Calculations on monolayer PtTe2 on W(111) with r2SCAN+rVV10 (remark: the sheet didn't stay whole) yield a work of separation without relaxation of 2.83 J/m², an interlayer distance of 2.00 angstrom, a work function Φ of the contact of 4.22 eV and a vacuum-level shift ΔE_vac upon sheet adsorption of 0.507 eV.